Simulation summary

* Co<sub>2</sub>Al<sub>3</sub>Mo<sub>3</sub> (No. 25): PBEsol+DMFT electronic heat capacity coefficient γ 24.400 mJ/(mol K²)
* ZnIrMg<sub>6</sub> (No. 139): r2SCAN energy above hull 78 meV/atom, cohesive energy 2.52 eV/atom, states at Fermi level 0.28 per eV per atom, unenhanced Sommerfeld coefficient 5.28 mJ/(mol K²), density 4.47 g/cm³, formation energy with spin-orbit coupling -0.151 eV/atom